Calculated properties

Crystal & Symmetry & System & Method & Remark & Result \\
\hline
Ta$_3$Pt$_2$N & P4$_1$32, no. 213 & - & r²SCAN & - & energy above hull 37 meV/atom; cohesive energy 7.56 eV/atom; states at Fermi level 0.55 per eV per atom; unenhanced Sommerfeld coefficient 7.68 mJ/(mol K²); density 18.26 g/cm³; formation energy with spin-orbit coupling -0.891 eV/atom \\
Co$_2$PdTe$_6$ & P-31m, no. 162 & - & r²SCAN+rVV10 & - & energy above hull 7 meV/atom; cohesive energy 3.51 eV/atom; states at Fermi level 0.45 per eV per atom; unenhanced Sommerfeld coefficient 9.54 mJ/(mol K²); density 7.91 g/cm³; formation energy with spin-orbit coupling -0.237 eV/atom \\
V$_4$Co$_5$ & I4/mmm, no. 139 & - & r²SCAN & - & energy above hull 117 meV/atom; cohesive energy 4.72 eV/atom; states at Fermi level 0.74 per eV per atom; unenhanced Sommerfeld coefficient 15.75 mJ/(mol K²); density 7.92 g/cm³ \\
Ir$_3$Co & I4/mmm, no. 139 & under uniaxial strain of -2% in the [001] direction & PBEsol+DMFT & - & electronic heat capacity coefficient γ 15.612 mJ/(mol K²) \\
Sr$_3$Mg$_5$Zn$_6$ & Immm, no. 71 & - & r²SCAN & - & energy above hull 25 meV/atom; cohesive energy 1.79 eV/atom; states at Fermi level 0.43 per eV per atom; unenhanced Sommerfeld coefficient 14.1 mJ/(mol K²); density 3.88 g/cm³ \\
ZrTiPd$_2$Cu$_2$In$_2$ & P-4m2, no. 115 & - & PBEsol+DMFT & - & electronic heat capacity coefficient γ 8.880 mJ/(mol K²) \\
HfNi2Rh & P4/mmm & - & r²SCAN & - & energy above hull 0.0 meV/atom; cohesive energy 5.89 eV/atom; states at Fermi level 0.57 per eV per atom; unenhanced Sommerfeld coefficient 5.32 mJ/(mol K²); density 12.26 g/cm³; formation energy with spin-orbit coupling -0.612 eV/atom \\
NiPd2Sb4 & C2/m & - & r²SCAN & - & energy above hull 35 meV/atom; cohesive energy 3.60 eV/atom; states at Fermi level 0.41 per eV per atom; unenhanced Sommerfeld coefficient 6.72 mJ/(mol K²); density 8.61 g/cm³; formation energy with spin-orbit coupling -0.303 eV/atom \\
Ag$_6$Au$_2$Al & C2/m, no. 12 & - & r²SCAN & - & energy above hull 55 meV/atom; cohesive energy 3.14 eV/atom; states at Fermi level 0.26 per eV per atom; unenhanced Sommerfeld coefficient 5.58 mJ/(mol K²); density 11.45 g/cm³; formation energy with spin-orbit coupling -0.070 eV/atom \\
CoPt$_3$Al$_4$ & Im-3m, no. 229 & - & PBEsol+DMFT & - & electronic heat capacity coefficient γ 21.792 mJ/(mol K²) \\
Pd5In3 with Ag on 6 of 20 Pd sites and Ga on 6 of 12 In sites & - & - & r²SCAN & - & volume change on forming from the elements -11.24 %; heat of formation -0.4584 eV/atom; energy above competing phases 0.0453 eV/atom \\
Zr$_2$FeNiSb$_2$ & I-42d, no. 122 & - & r²SCAN & - & isochoric heat capacity (50 K) 30.6 J/(mol K); isochoric heat capacity (100 K) 87.0 J/(mol K); isochoric heat capacity (200 K) 128.4 J/(mol K); isochoric heat capacity (298 K) 139.8 J/(mol K); isochoric heat capacity (600 K) 147.0 J/(mol K); isochoric heat capacity (1000 K) 148.8 J/(mol K) \\
PbCl$_3$F$_4$ & P-1, no. 2 & - & r²SCAN+rVV10 & - & energy above hull 52 meV/atom; cohesive energy 2.66 eV/atom; states at Fermi level 0.19 per eV per atom; unenhanced Sommerfeld coefficient 3.60 mJ/(mol K²); density 4.06 g/cm³; formation energy with spin-orbit coupling -1.305 eV/atom \\
Cr$_4$InAlC$_2$ & P-6m2, no. 187 & - & r²SCAN & - & energy above hull 30 meV/atom; cohesive energy 4.44 eV/atom; states at Fermi level 0.41 per eV per atom; unenhanced Sommerfeld coefficient 7.68 mJ/(mol K²); density 6.13 g/cm³ \\
Hf$_3$RhIr$_2$ & P4/mmm, no. 123 & - & r²SCAN & - & energy above hull 105 meV/atom; cohesive energy 7.39 eV/atom; states at Fermi level 0.64 per eV per atom; unenhanced Sommerfeld coefficient 9.12 mJ/(mol K²); density 16.34 g/cm³; formation energy with spin-orbit coupling -0.933 eV/atom \\
B2 RhY & Pm-3m, no. 221 & - & PET-OMAD-S (machine-learned potential) & - & mean linear thermal expansion coefficient at 300 K 10.62 10⁻⁶/K; mean Grüneisen parameter at 300 K 1.694; heat capacity at constant pressure at 300 K 49.06 J/(mol K); entropy at 298.15 K 78.74 J/(mol K) \\
MoBr$_6$ & R-3, no. 148 & at a pressure of 4 GPa & PBEsol+DMFT & - & electronic heat capacity coefficient γ 0.525 mJ/(mol K²) \\
Ca2Pd4GeAs3 & P-4m2 & - & r²SCAN & - & energy above hull 61 meV/atom; cohesive energy 4.07 eV/atom; states at Fermi level 0.49 per eV per atom; unenhanced Sommerfeld coefficient 11.6 mJ/(mol K²); density 7.04 g/cm³ \\
InTaS$_2$ & P-6m2, no. 187 & - & r²SCAN & - & isochoric heat capacity (50 K) 31.2 J/(mol K); isochoric heat capacity (100 K) 53.6 J/(mol K); isochoric heat capacity (200 K) 80.0 J/(mol K); isochoric heat capacity (298 K) 89.6 J/(mol K); isochoric heat capacity (600 K) 97.2 J/(mol K); isochoric heat capacity (1000 K) 98.8 J/(mol K) \\
CoSb$_3$:Pd,Pb (4 Pd_Co per 8 Co sites, 12 Pb_Sb per 24 Sb sites) & - & - & r²SCAN & it fails the test of stability & volume change on forming from the elements -1.28 %; heat of formation -0.0577 eV/atom; energy above competing phases 0.1012 eV/atom \\
a-B$_{16}$Co$_{49}$Ni$_{35}$ & - & - & r²SCAN & a learned potential made the glass; some cells are partly ordered & vibrational entropy at 300 K 3.24 k_B per atom; zero-point energy 45.5 meV/atom \\
La$_2$Mg$_4$CoIr & Amm2, no. 38 & - & r²SCAN & - & energy above hull 67 meV/atom; cohesive energy 3.57 eV/atom; states at Fermi level 0.53 per eV per atom; unenhanced Sommerfeld coefficient 10.08 mJ/(mol K²); density 5.63 g/cm³; formation energy with spin-orbit coupling -0.248 eV/atom \\
PdAuZn$_2$ & P4/mmm, no. 123 & - & r²SCAN & - & energy above hull 9 meV/atom; cohesive energy 3.02 eV/atom; states at Fermi level 0.28 per eV per atom; unenhanced Sommerfeld coefficient 2.68 mJ/(mol K²); density 12.2 g/cm³; formation energy with spin-orbit coupling -0.407 eV/atom \\
Cu$_3$(PO$_4$)$_2$ & P-1, no. 2 & - & r²SCAN & - & vibrational entropy (50 K) 16 J/(mol K); vibrational entropy (100 K) 57 J/(mol K); vibrational entropy (200 K) 147 J/(mol K); vibrational entropy (298 K) 224 J/(mol K); vibrational entropy (600 K) 402 J/(mol K); vibrational entropy (1000 K) 554 J/(mol K) \\